Formula & Functional & Remark & Result & experiment \\
\hline
a-ZrO2 with a crystalline Ta3WN4 overlayer, interfacial oxygen 2 nm⁻² & r2SCAN with HSE06 band edges & a learned potential made the glass; doubtful & φ_Bp 3.22 eV & - \\
a-Al2O3 with a lutetium overlayer & r2SCAN with HSE06 band edges & a learned potential made the glass; doubtful & φ_Bp 5.01 eV & - \\
a-HfO2 on top of 4H-SiC & r2SCAN with hybrid band edges & a learned potential made the glass & valence-band edge of 4H-SiC above that of HfO2 2.04 eV & the interface of SiC with HfO2 (amorphous): valence band offset = 1.74 eV (in size, film, approximate) \\
a-Y0.8In0.2O1.5 on top of 4H-SiC & r2SCAN with hybrid band edges & a learned potential made the glass & valence-band edge of 4H-SiC above that of Y0.8In0.2O1.5 2.31 eV & - \\
bismuth germanate (100) contacted by lanthanum monotelluride (100) & r2SCAN+rVV10 with HSE06 band edges & this method failed a lab check: a barrier's change between two metals on one substrate & φ_Bp 4.04 eV & - \\
a-DyLaO3 on top of gallium nitride & r2SCAN with hybrid band edges & a learned potential made the glass; 4f levels left out & valence-band edge of GaN above that of DyLaO3 0.487 eV & - \\
a-Ti0.8Tb0.2O1.16N0.5 on top of gallium nitride & r2SCAN with hybrid band edges & a learned potential made the glass; 4f levels left out & valence-band edge of GaN above that of Ti0.8Tb0.2O1.16N0.5 -0.163 eV & - \\
a-Al2O3 with a Cd3Al overlayer & r2SCAN with HSE06 band edges & a learned potential made the glass; doubtful & φ_Bp 4.621 eV & - \\